Calculated properties

We ran DFT (PBEsol) on Mn5B2Sn [I4/mcm] and found that its DOS within ~0.4 eV of EF is 0.829 states/eV per atom, its spin polarization ratio near the Fermi energy is 7.84 % and its largest atomic spin magnetic moment is 1.676 μB. When sodium thioarsenite [P213] (T = 300 K) is calculated with DFT (r2SCAN), the median heat-carrier MFP is 7.4 nm, the median phonon group velocity (heat-carrying modes) is 2.2 km s⁻¹ and the median τ of heat-carrying phonons is 2.9 ps. When NpHS [P-6m2] is calculated with DFT (r2SCAN), the magnitude of the spin contribution to the neptunium magnetic moment in the presence of SOC is 3.05 μB. When Mn2O3F [Amm2] (T = 300 K) is calculated with r2SCAN+U, the ω at 50% κph accumulation (100 nm grains) is 154 cm-1 and the ω at 90% κph accumulation (100 nm grains) is 328 cm-1. We ran DFT (r2SCAN) on Al4InS7 [Pmn21] (T = 300 K) and found that its force from third-order IFCs as % of that from second-order IFCs at classical thermal displacements is 18, its 4ph percentage of the scattering rate of heat-carrying modes is 12 and its coherences' conductivity κC as a percentage of total lattice thermal conductivity is 5. We ran DFT (r2SCAN) on Zr(C2O4)(OH)2 [C2/c] and found that its electron density-of-states effective mass is 2.9 mₑ, its effective density of states in the conduction band at 300 K is 1.2e+20 cm⁻³, its energy separation to the next conduction band is 0.35 eV, its hole mass is 2.8 mₑ, its hole density-of-states effective mass is 5.8 mₑ and its effective density of states in the valence band at 300 K is 3.5e+20 cm⁻³. When diindium pentatelluride(I) is calculated with hybrid DFT (HSE06), the calculated electronic band gap is 1.33 eV. When R3m NiS(10-11) on Cmcm Ta3N5(110) is calculated with r2SCAN+rVV10 with HSE06 band edges (remark: this method failed a lab check: a barrier's change between two metals on one substrate), the electron barrier height is 0.473 eV and the hole barrier height is 1.76 eV. We ran DFT (r2SCAN) on the (0001) surface of Mo3N3H [P-3m1] and found that its specific surface energy is 0.20 J/m². When a cubic ScB12(110)/WC-type ZrTe(10-11) stack is calculated with r2SCAN+rVV10, the shortest nearest-neighbour distance across the interface is 2.29 angstrom and the contact potential difference Φ(ScB12) − Φ(ZrTe) is 1.33 eV. We ran r2SCAN+rVV10 on a trigonal MgAl2C2(10-11)/α-BaCu2Se2(100) stack and found that its work per unit area to separate the interface into two free surfaces is 1.78 J/m², its shortest nearest-neighbour distance across the interface is 1.96 angstrom and its dipole potential step across the interface is -1.15 eV. When Au2Mg5 [Ibam] is calculated with DFT (r2SCAN) (remark: metallic, and in good metals electrons carry most of the heat), the Pugh's ratio B/G is 2.73, the longitudinal sound velocity vL is 3.95 km s⁻¹, the transverse speed of sound is 1.96 km s⁻¹, the Debye sound velocity vD is 2.20 km s⁻¹, the Debye characteristic temperature is 243 K and the amorphous limit of the lattice thermal conductivity is 0.61 W m⁻¹ K⁻¹. When a neutral Nb vacancy (site 4 of 4) in TaNb7N5 [Amm2] (26-atom cell, from the pure elements) is calculated with DFT (PBEsol), the formation energy E_f is 2.61 eV. When C8H16N2O8S2 [P-1] is calculated with HSE06+D3(BJ), the calculated lowest direct bandgap is 4.779 eV. When Rh2PdZn9 [P4/mmm] is calculated with DFT (r2SCAN), the PDOS(EF) of rhodium 4d orbitals per eV per atom of Rh is 0.54, the PDOS(EF) of palladium 4d orbitals per eV per atom of Pd is 0.19 and the PDOS(EF) of zinc 3d orbitals per eV per atom of Zn is 0.010. We ran DFT (r2SCAN) on ScB2C2 [Pbam] and found that its maximum phonon frequency is 1221 cm-1, its average phonon frequency ⟨ω⟩ is 635 cm-1, its θD (from mean phonon frequency) is 1219 K, its widest phononic band gap is 49 cm-1, its zero-point energy correction is 118.2 meV atom⁻¹ and its isochoric specific heat capacity (298 K) is 0.723 J/(g K). When positive charge carriers (holes) in Ta2MgN4 [Cmcm] is calculated with r2SCAN+SOC (remark: The undoped crystal's own electrons and holes change the coefficient by 10 μV/K or more up to 10¹⁸ per cm³ at 900 K, and the second set's often at heavier doping and lower temperature too. Those values hang on the gap, and on giving electrons and holes the same relaxation time. r2SCAN usually makes a gap too narrow. HSE06 gives these bands a gap of 1.29 eV), the maximum S²σ/τ at 300 K for abs(S) ≥ 100 μV/K is 2.5 ×10¹⁰ W/(m K² s). When Ta2Eu3N6 [I4/mmm] is calculated with DFT (r2SCAN), the average Bader volume of Eu is 16.8 Å³, the average Bader volume of Ta is 10.8 Å³ and the average Bader volume of N is 14.6 Å³. We ran r2SCAN+rVV10 on amorphous In57Ga43 oxide (remark: a learned potential made the glass) and found that its density is 6.224 g/cm^3, its modulus of elasticity is 113.633 GPa, its average cation CN is 5.150, its bond length (mean) is 2.054 angstrom and its per-atom formation energy is -1.882 eV atom⁻¹. We ran r2SCAN+U on CrBa2O4 [P21/c] and found that its Pugh's ratio B/G is 2.25, its longitudinal sound velocity vL is 4.40 km s⁻¹, its transverse speed of sound is 2.32 km s⁻¹, its Debye sound velocity vD is 2.60 km s⁻¹, its Debye characteristic temperature is 300 K and its amorphous limit of the lattice thermal conductivity is 0.76 W m⁻¹ K⁻¹. When Pd6CuIn3 [P21/m] is calculated with DFT (r2SCAN), the PDOS(EF) of palladium 4d orbitals per eV per atom of Pd is 0.23, the PDOS(EF) of copper 3d orbitals per eV per atom of Cu is 0.13, the PDOS(EF) of indium 5s orbitals per eV per atom of In is 0.068 and the PDOS(EF) of indium 5p orbitals per eV per atom of In is 0.31. When AuCs3HCl [P21/m] is calculated with r2SCAN+rVV10, the shortest Cs–H bond length is 3.01 angstrom, the shortest Cs–Cl bond length is 3.44 angstrom and the shortest Cs–Au bond length is 3.63 angstrom. We ran DFT (r2SCAN) on Bi2La4O9 [P1] (remark: signs depend on the cell's orientation) and found that its piezoelectric constant e11 is -0.84 C/m2, its piezoelectric constant e12 is -0.81 C/m2, its piezoelectric constant e13 is -0.52 C/m2, its piezoelectric constant e14 is 0.60 C/m2, its piezoelectric constant e15 is -0.09 C/m2 and its piezoelectric constant e16 is 0.03 C/m2. When RhNiFe2 [Cmmm] is calculated with DFT (r2SCAN), the average partial charge on iron by Bader partitioning is 0.52 e, the average partial charge on nickel by Bader partitioning is -0.27 e and the average partial charge on rhodium by Bader partitioning is -0.77 e. We ran PBEsol+DMFT on RhRb3ClF5 [Cm] and found that its maximum long-time d-shell magnetic moment in the paramagnetic phase is 0.000 μB and its maximum equal-time d-shell moment is 0.861 μB. When substitutional indium on the tin site in Sn3Nb2Zr3 [P63/mcm] (site fraction 1/12) is calculated with mBEEF (remark: doubtful: it includes the strain energy of another functional's geometry), the substitution energy E_sub is 0.59 eV. We ran r2SCAN+SOC on PaHgCuTe3 [P21/m] and found that its spin splitting ΔEVB is 0.00 meV, its valence-band linear Rashba/Dresselhaus spin-splitting coefficient is 0.00 eV Å, its CB spin splitting is 0.00 meV and its conduction-band spin-splitting coefficient α is 0.00 eV Å. We ran r2SCAN+U on Na2Cu7O14Se4Cl4 [P-1] and found that its convex hull distance ΔE_hull is 0.0 meV atom⁻¹ and its density is 4.11 g/cm^3. When Mg4P6N12Te [I-43m] is calculated with DFT (r2SCAN), the max. longitudinal piezo coefficient e is 0.40 C/m2, the largest longitudinal piezoelectric modulus d is 2.2 pC/N, the largest shear piezoelectric strain coefficient is 3.8 pC/N, the absolute hydrostatic piezoelectric constant dh is 0.0 pC/N, the longitudinal g_max is 31.3 mV m/N and the max. coupling kt² is 0.9 %. We ran r2SCAN+U on thallium cobaltinitrite [Fm-3] and found that its formation energy is -0.55 eV atom⁻¹. When a neutral scandium vacancy in Fe3Sc2Si5 [P4/mnc] (Sc-rich limit) is calculated with DFT (r2SCAN), the unrelaxed formation energy E_f is 3.92 eV and the ΔM_tot is 1.8 μB. We ran DFT (r2SCAN) on BiZn2Pd9 [P4/mmm] and found that its average partial charge on palladium by Bader partitioning is -0.21 e, its average partial charge on zinc by Bader partitioning is 0.57 e and its average partial charge on bismuth by Bader partitioning is 0.72 e.